Calculations on Pd<sub>4</sub>Au<sub>3</sub>Sb (I4/mmm) with r²SCAN yield an E<sub>hull</sub> of 40 meV/atom, a cohesion energy of 3.87 eV/atom, a DOS(E<sub>F</sub>) of 0.33 per eV per atom, an unrenormalised electronic heat capacity coefficient of 6.32 mJ/(mol K²), a crystallographic density D<sub>x</sub> of 14.2 g/cc and a heat of formation with spin-orbit effects included of -0.220 eV/atom.
Calculations on AuHfN (Pmmn) with r²SCAN yield an E<sub>hull</sub> of 39 meV/atom, a cohesion energy of 6.10 eV/atom, a DOS(E<sub>F</sub>) of 0.15 per eV per atom, an unrenormalised electronic heat capacity coefficient of 1.08 mJ/(mol K²), a crystallographic density D<sub>x</sub> of 13.51 g/cc and a heat of formation with spin-orbit effects included of -1.251 eV/atom.
With r2SCAN+rVV10, we obtain for Ba2Sb (I4/mmm) an E<sub>hull</sub> of 22 meV/atom, a cohesion energy of 3.52 eV/atom, a DOS(E<sub>F</sub>) of 0.45 per eV per atom, an unrenormalised electronic heat capacity coefficient of 3.18 mJ/(mol K²), a crystallographic density D<sub>x</sub> of 5.15 g/cc and a heat of formation with spin-orbit effects included of -1.101 eV/atom. When it is measured, the density is 5.23 g/cm³ (La2Sb type, X-ray diffraction).
With r²SCAN, we obtain for Zr<sub>3</sub>Al<sub>3</sub>C (Fd-3m) an E<sub>hull</sub> of 79 meV/atom, a cohesion energy of 5.70 eV/atom, a DOS(E<sub>F</sub>) of 0.76 per eV per atom, an unrenormalised electronic heat capacity coefficient of 12.53 mJ/(mol K²) and a crystallographic density D<sub>x</sub> of 5.12 g/cc.
Calculations on ZnNb4Se8 (P63/mmc) with r²SCAN yield an E<sub>hull</sub> of 22 meV/atom, a cohesion energy of 4.63 eV/atom, a DOS(E<sub>F</sub>) of 0.27 per eV per atom, an unrenormalised electronic heat capacity coefficient of 8.3 mJ/(mol K²) and a crystallographic density D<sub>x</sub> of 6.45 g/cc.
Calculations on HfPd<sub>6</sub>Au<sub>2</sub> (P4<sub>2</sub>/mnm) with r²SCAN yield an E<sub>hull</sub> of 0.0 meV/atom, a cohesion energy of 4.67 eV/atom, a DOS(E<sub>F</sub>) of 0.37 per eV per atom, an unrenormalised electronic heat capacity coefficient of 7.83 mJ/(mol K²), a crystallographic density D<sub>x</sub> of 14.08 g/cc and a heat of formation with spin-orbit effects included of -0.479 eV/atom.
Calculations on Nb<sub>3</sub>SiC (Cmcm) with r²SCAN yield an E<sub>hull</sub> of 0.0 meV/atom, a cohesion energy of 7.03 eV/atom, a DOS(E<sub>F</sub>) of 0.44 per eV per atom, an unrenormalised electronic heat capacity coefficient of 5.20 mJ/(mol K²) and a crystallographic density D<sub>x</sub> of 7.35 g/cc.
Calculations on Rh<sub>2</sub>IrPt (Pmmm) with r²SCAN yield an E<sub>hull</sub> of 19 meV/atom, a cohesion energy of 5.95 eV/atom, a DOS(E<sub>F</sub>) of 1.12 per eV per atom, an unrenormalised electronic heat capacity coefficient of 10.56 mJ/(mol K²), a crystallographic density D<sub>x</sub> of 17.33 g/cc and a heat of formation with spin-orbit effects included of -0.039 eV/atom.
With r2SCAN+rVV10, we obtain for rocksalt praseodymium arsenide (PrAs) an E<sub>hull</sub> of 0.0 meV/atom, a DOS(E<sub>F</sub>) of 0.09 per eV per atom, an unrenormalised electronic heat capacity coefficient of 0.42 mJ/(mol K²) and a crystallographic density D<sub>x</sub> of 6.42 g/cc. In experiments on PrAs (Fm-3m), the density is 6.606 g/cm³ (NaCl type).
With r²SCAN, we obtain for Sc<sub>6</sub>CoAs<sub>2</sub> (P-62m) an E<sub>hull</sub> of 3 meV/atom, a cohesion energy of 4.65 eV/atom, a DOS(E<sub>F</sub>) of 0.54 per eV per atom, an unrenormalised electronic heat capacity coefficient of 11.52 mJ/(mol K²) and a crystallographic density D<sub>x</sub> of 4.48 g/cc.
With r²SCAN, we obtain for LaYRu<sub>2</sub>Si<sub>4</sub> (Pm) an E<sub>hull</sub> of 3 meV/atom, a cohesion energy of 5.80 eV/atom, a DOS(E<sub>F</sub>) of 0.41 per eV per atom, an unrenormalised electronic heat capacity coefficient of 7.68 mJ/(mol K²) and a crystallographic density D<sub>x</sub> of 6.12 g/cc.
With r²SCAN, we obtain for Y2Ga9Al (P4/mmm) an E<sub>hull</sub> of 103 meV/atom, a cohesion energy of 3.41 eV/atom, a DOS(E<sub>F</sub>) of 0.38 per eV per atom, an unrenormalised electronic heat capacity coefficient of 10.7 mJ/(mol K²) and a crystallographic density D<sub>x</sub> of 6.20 g/cc.
Calculations on Tb<sub>2</sub>SiCl<sub>2</sub> (P-3m1) with r2SCAN+rVV10 yield an E<sub>hull</sub> of 0.0 meV/atom, a DOS(E<sub>F</sub>) of 0.07 per eV per atom, an unrenormalised electronic heat capacity coefficient of 0.85 mJ/(mol K²) and a crystallographic density D<sub>x</sub> of 5.30 g/cc.
Calculations on Sr<sub>2</sub>MgGa<sub>3</sub>Ge<sub>4</sub> (P-4m2) with r²SCAN yield an E<sub>hull</sub> of 78 meV/atom, a cohesion energy of 3.32 eV/atom, a DOS(E<sub>F</sub>) of 0.26 per eV per atom, an unrenormalised electronic heat capacity coefficient of 6.1 mJ/(mol K²) and a crystallographic density D<sub>x</sub> of 5.22 g/cc.
With r²SCAN, we obtain for CaLaAl (P6<sub>3</sub>/mmc) an E<sub>hull</sub> of 0.0 meV/atom, a cohesion energy of 3.53 eV/atom, a DOS(E<sub>F</sub>) of 0.19 per eV per atom, an unrenormalised electronic heat capacity coefficient of 1.32 mJ/(mol K²) and a crystallographic density D<sub>x</sub> of 3.77 g/cc.
Calculations on Ti<sub>6</sub>PtAs<sub>2</sub> (P-62m) with r²SCAN yield an E<sub>hull</sub> of 41 meV/atom, a cohesion energy of 5.25 eV/atom, a DOS(E<sub>F</sub>) of 0.73 per eV per atom, an unrenormalised electronic heat capacity coefficient of 15.48 mJ/(mol K²), a crystallographic density D<sub>x</sub> of 7.16 g/cc and a heat of formation with spin-orbit effects included of -0.858 eV/atom.